Computed values

crystal  symmetry  system  functional  remark  result
beta-hafnium nitride bromide  -  -  CHGNet 0.3.0+D3(BJ) (machine-learned potential)  -  lowest zone-centre optic mode frequency (negative when imaginary) 50.51 cm⁻¹
AgCdBr4  P2/m  -  r2SCAN+rVV10  -  valence band DOS mass 4.5 mₑ; hole effective density of states (Nv) at room temperature 2.4e+20 cm⁻³; energy separation to the next valence band of the same spin 0.06 eV
intermetallic Ba2Pd3Ga4Sn  C222, no. 21  K_Ba defect, 1/6 substitution  AM05  doubtful: it includes the strain energy of another functional's geometry  substitution energy 1.67 eV
ordered Cd0.5Zn0.5GeP2  I-4, no. 82  -  r2SCAN's bands fitted to HSE06's (with spin-orbit coupling)  -  HSE06 band gap of the underlying bands, including spin–orbit coupling 1.85 eV